DFT results

HSE06 with spin–orbit coupling gives holes in Ba2CaUO6 (P2_1/c) a peak relaxation-time-normalized power factor at 300 K of 15 ×10¹⁰ W/(m K² s), a peak relaxation-time-normalized power factor at 600 K of 14 ×10¹⁰ W/(m K² s) and a peak relaxation-time-normalized power factor at 900 K of 14 ×10¹⁰ W/(m K² s).
HSE06 with spin–orbit coupling predicts that negative charge carriers (e⁻) in beta-zirconium molybdate has a peak relaxation-time-normalized power factor at 300 K of 6.4 ×10¹⁰ W/(m K² s), a peak relaxation-time-normalized power factor at 600 K of 15 ×10¹⁰ W/(m K² s) and a peak relaxation-time-normalized power factor at 900 K of 21 ×10¹⁰ W/(m K² s).
r2SCAN with spin–orbit coupling gives holes in Sr4CaS5 (I4/mmm) a peak relaxation-time-normalized power factor at 300 K of 8.2 ×10¹⁰ W/(m K² s), a peak relaxation-time-normalized power factor at 600 K of 25 ×10¹⁰ W/(m K² s) and a peak relaxation-time-normalized power factor at 900 K of 47 ×10¹⁰ W/(m K² s).
HSE06 with spin–orbit coupling gives negative charge carriers (e⁻) in YbMgGa4 (P-6m2) a peak relaxation-time-normalized power factor at 300 K of 2.7 ×10¹⁰ W/(m K² s), a peak relaxation-time-normalized power factor at 600 K of 8.4 ×10¹⁰ W/(m K² s) and a peak relaxation-time-normalized power factor at 900 K of 17 ×10¹⁰ W/(m K² s).
r2SCAN with spin–orbit coupling gives holes in hexagonal magnesium diboride (remark: The undoped crystal's own electrons and holes change the coefficient by 10 μV/K or more up to 10²¹ per cm³ at 300 K, up to 10²¹ at 600 K and up to 10²¹ at 900 K, and the second set's often at heavier doping and lower temperature too. Those values hang on the overlap, and on giving electrons and holes the same relaxation time. r2SCAN can close a real gap. HSE06 gives these bands no gap) a peak relaxation-time-normalized power factor at 300 K of 0.77 ×10¹⁰ W/(m K² s), a peak relaxation-time-normalized power factor at 600 K of 2.9 ×10¹⁰ W/(m K² s) and a peak relaxation-time-normalized power factor at 900 K of 6.4 ×10¹⁰ W/(m K² s).
r2SCAN with spin–orbit coupling gives holes in ZnGaAsS (R3m) a peak τ-scaled power factor σS²/τ at 300 K under the constraint abs(S) ≥ 100 μV K⁻¹ of 3.9 ×10¹⁰ W/(m K² s).
r2SCAN with spin–orbit coupling gives holes in Ge2Sb2S5 (P-3m1) (remark: The undoped crystal's own electrons and holes change the coefficient by 10 μV/K or more up to 10²⁰ per cm³ at 300 K, up to 10²⁰ at 600 K and up to 10²¹ at 900 K, and the second set's often at heavier doping and lower temperature too. Those values, of which some even have their sign reversed, hang on the overlap, and on giving electrons and holes the same relaxation time. r2SCAN can close a real gap. HSE06 gives these bands a gap of 0.07 eV) a peak relaxation-time-normalized power factor at 600 K of 3.3 ×10¹⁰ W/(m K² s).
r2SCAN with spin–orbit coupling gives holes in Li4As2O7 (lithium pyroarsenate) (P-1) (remark: The holes are so heavy that they may hop rather than move in bands, which the calculation assumes) a peak relaxation-time-normalized power factor at 300 K of 6.7 ×10¹⁰ W/(m K² s), a peak relaxation-time-normalized power factor at 600 K of 7.4 ×10¹⁰ W/(m K² s) and a peak relaxation-time-normalized power factor at 900 K of 6.9 ×10¹⁰ W/(m K² s).
HSE06 with spin–orbit coupling gives holes in Na3Al(HPO4)(PO4)(OH) (C2/m) (remark: The holes are so heavy that they may hop rather than move in bands, which the calculation assumes) a peak relaxation-time-normalized power factor at 300 K of 1.2 ×10¹⁰ W/(m K² s), a peak relaxation-time-normalized power factor at 600 K of 0.88 ×10¹⁰ W/(m K² s) and a peak relaxation-time-normalized power factor at 900 K of 1.2 ×10¹⁰ W/(m K² s).
r2SCAN with spin–orbit coupling gives negative charge carriers (e⁻) in InNbB2O6 (Pmn2_1) a peak τ-scaled power factor σS²/τ at 300 K under the constraint abs(S) ≥ 100 μV K⁻¹ of 4.7 ×10¹⁰ W/(m K² s).
HSE06 with spin–orbit coupling gives holes in Zn2GeSiN4 (P2_1) a peak relaxation-time-normalized power factor at 300 K of 29 ×10¹⁰ W/(m K² s), a peak relaxation-time-normalized power factor at 600 K of 51 ×10¹⁰ W/(m K² s) and a peak relaxation-time-normalized power factor at 900 K of 57 ×10¹⁰ W/(m K² s).
HSE06 with spin–orbit coupling gives holes in KYGeS4 (P2_1) a peak relaxation-time-normalized power factor at 300 K of 10 ×10¹⁰ W/(m K² s), a peak relaxation-time-normalized power factor at 600 K of 19 ×10¹⁰ W/(m K² s) and a peak relaxation-time-normalized power factor at 900 K of 25 ×10¹⁰ W/(m K² s).
HSE06 with spin–orbit coupling predicts that holes in Sr2Sb2O2Se3 (C2/m) has a peak relaxation-time-normalized power factor at 300 K of 7.4 ×10¹⁰ W/(m K² s), a peak relaxation-time-normalized power factor at 600 K of 25 ×10¹⁰ W/(m K² s) and a peak relaxation-time-normalized power factor at 900 K of 45 ×10¹⁰ W/(m K² s).
HSE06 with spin–orbit coupling predicts that holes in Ag2HgSiTe2Se2 (C2) has a peak τ-scaled power factor σS²/τ at 300 K under the constraint abs(S) ≥ 100 μV K⁻¹ of 8.4 ×10¹⁰ W/(m K² s).
r2SCAN with spin–orbit coupling gives holes in YAlWO6 (P-31c) a peak relaxation-time-normalized power factor at 300 K of 21 ×10¹⁰ W/(m K² s), a peak relaxation-time-normalized power factor at 600 K of 28 ×10¹⁰ W/(m K² s) and a peak relaxation-time-normalized power factor at 900 K of 30 ×10¹⁰ W/(m K² s).
HSE06 with spin–orbit coupling gives holes in CaMg2P2 (P-3m1) a peak τ-scaled power factor σS²/τ at 300 K under the constraint abs(S) ≥ 100 μV K⁻¹ of 4.3 ×10¹⁰ W/(m K² s) and a peak τ-scaled power factor σS²/τ at 600 K under the constraint abs(S) ≥ 100 μV K⁻¹ of 27 ×10¹⁰ W/(m K² s).